Calculated properties

r²SCAN gives VMn$_{3}$Ga$_{2}$C$_{2}$ in No. 156 a shear modulus of 105 GPa, a Young's modulus of 260 GPa, a Poisson ratio of 0.23, a density of 6.83 g/cm³, a hydrostatic bulk modulus of 162 GPa and a universal anisotropy index of 0.01.